Computed values

Formula & Symmetry & Method & Remark & Result \\
\hline
Rb₂TeSe₂ & No. 36 & r2SCAN & signs depend on the cell's orientation & second-order nonlinear coefficient d31 -388 pm/V; second-order nonlinear coefficient d33 -364 pm/V; second-order nonlinear coefficient d32 -7.79 pm/V \\
ordered Mg₀.₅Zn₀.₅F₂ & No. 30 & r2SCAN & signs depend on the cell's orientation & second-order nonlinear coefficient d33 -0.10 pm/V; second-order nonlinear coefficient d32 0.07 pm/V; second-order nonlinear coefficient d31 -0.05 pm/V \\